DFT results

r²SCAN+U predicts that Rb2UI4F2 [C2/m] has a magnetic moment of 2.00 μB per formula unit. r²SCAN+rVV10 gives Tl2Ac2US6 [C2/m] a net moment of 0.00 μB/formula unit. r²SCAN gives Mn4Co3Ni [Im-3m] a magnetic moment per formula unit of 17.14 μB. r²SCAN+rVV10 predicts that AgBr5Cs2Cu [P4/mmm, no. 123] has a net moment of 0.00 μB per formula unit. r²SCAN predicts that Al2CaSi2 [I4/mmm, no. 139] has a net moment of 0.00 μB per formula unit. r²SCAN+U gives MnNbF6 [Fm-3m] a magnetic moment of 0.00 μB/formula unit. revPBE predicts that FeMn2Ni [P4mm, no. 99] (remark: doubtful; other calculations of this phase find no net moment) has a net magnetic moment of 2.23 μB per formula unit. vdW-DF2 gives CeCuOS [P4/nmm] a net magnetic moment of 1.00 μB/formula unit.